First-principles data

Y4PdZn2Al, (10-10) film, about 7 Å thick ({211} on the underlying cubic axes) / DFT (PBEsol) / work function 3.3 eV
tetragonal Ba2AuIn7 (P4mm) / DFT (r2SCAN) / density 7.30 g/cm³